Calculated properties

Crystal & Space group & Functional & ε$_2$^inter(0.5 eV) & ε$_2$^inter(0.75 eV) & ε$_2$^inter(1 eV) & ε$_2$^inter(1.25 eV) & ε$_2$^inter(1.5 eV) & ε$_2$^inter(2 eV) \\
\hline
Ti$_3$Rh$_2$Au & P4/mmm & r²SCAN & 78 & 66 & 42 & 37 & 29 & 16 \\